Crystal  Symmetry  Functional  Result
Rb2NaLuCl6  Fm-3m  GGA-PBE  volume of the conventional unit cell (40 atoms) 1226 Å³
FePd₂Ni₅  I4/mmm, #139  r2SCAN+rVV10  conventional cell volume 188.4 Å³; number of atoms in the cell 16
La₂OTe₂  Ibam, #72  MACE-MPA-0 (machine-learned potential)  cell volume V 565.3 Å³; number of formula units Z 4; volume per atom 28.26 Å³
CdY₂Ag  P4/mmm, #123  WC  unit cell volume (Z = 1) 94.16 Å³
ordered AlHf₀.₅Zr₀.₅Si  P3̄m1, #164  GGA-PBE  unit cell volume (6 atoms) 101.1 Å³
Rb₂NbBr₆  Fm3̄m, #225  rSCAN  unit cell volume (Z = 4) 1187 Å³; volume per atom 32.98 Å³
ScBa₂BiO₆  P4/mmm, #123  PET-OMat-S (machine-learned potential)  cell volume (Z = 1) 155.4 Å³
Fe₃Cu₄  R3, #146  EAM (force field)  cell volume V (hexagonal axes) 250.4 Å³; number of formula units Z 3
Co₃Tl₂O₈  C2/m, #12  HSE  unit cell volume (26 atoms) 281.8 Å³; volume per atom 10.84 Å³
K₂CdO₂  Pbcn, #60  r²SCAN  unit-cell volume (Z = 4) 381.2 Å³; volume per atom 19.06 Å³
Ca₂SnSe₄  Pbam, #55  GGA-PBEsol  volume of the unit cell (Z = 2) 356.5 Å³
AsCl₅  Pmmn, #59  r2SCAN+D4  cell volume V (12 atoms) 342.6 Å³
Cu₆S₂Se  I4/mmm, #139  LDA  volume of the conventional unit cell (Z = 2) 251.8 Å³
HfN  Immm, #71  MACE-MPA-0 (machine-learned potential)  unit-cell volume (Z = 2) 46.59 Å³
TiCoAl₂  P4/mmm, #123  EAM (force field)  unit cell volume 61.37 Å³; number of formula units Z 1
C₁₆H₁₇O₂N  P2₁, #4  r2SCAN+D4  volume of the unit cell 606.2 Å³; number of formula units Z 2; volume per atom 8.420 Å³